First-principles data

Within DFT-r2SCAN, monoclinic LaYMo2C3 (No. 8) is found to have a nearest neighbours (Mo–C) of 2.02 Å, a nearest neighbours (Y–C) of 2.56 Å and a nearest neighbours (La–C) of 2.58 Å.

Within DFT-HSE06, Pd7Sn3 (C2/m) (+2% biaxial strain in the (001) plane) is found to have a density of states within about 0.2 eV of the Fermi level of 0.318 states/eV per atom, an energy relative to the unstrained cell of 7.665 meV/atom and a mean in-plane stress, positive in tension of 3.247 GPa.

orthorhombic Ru3RhGa4 (No. 47) was studied in DFT-r2SCAN, where its reflectance (450 nm) equals 43 %, its reflectance (550 nm) equals 41 %, its reflectance (633 nm) equals 33 % and its reflectance (650 nm) equals 32 %.

Within r²SCAN+rVV10, orthorhombic La2ZnO4 (No. 64) is found to have a change of the mean refractive index with pressure of 1.77 10⁻³ per GPa, a largest stress-optic coefficient of 4.10 per TPa, a largest acousto-optic figure of merit for longitudinal sound of 1.02 10⁻¹⁵ s³/kg and a largest Brillouin figure n⁷p²/ρv of 63.0 10⁻⁹ m² s/kg.